DFT results

r2SCAN gives TiPtSi2 in Pmmm (-1% uniaxial strain along [010]) a longest distance from Ti to its first shell of neighbours of 2.841 Å and a mean transverse strain of 0.541 %.
r2SCAN predicts that TiNbMo14 in Cmmm (+3% uniaxial strain along [001]) has a longest distance from Ti to its first shell of neighbours of 2.823 Å and a mean transverse strain of -0.905 %.
r2SCAN predicts that HfTiV2N4 in Pmm2 (+0.8% uniaxial strain along [001]) has a longest distance from Ti to its first shell of neighbours of 2.215 Å and a mean transverse strain of -0.186 %.